DFT results

At the rVV10 level, a sheet of SnHgSe2 (two layers, turned 180°, Se over Sn) shows a bilayer binding energy of 0.337 J m⁻².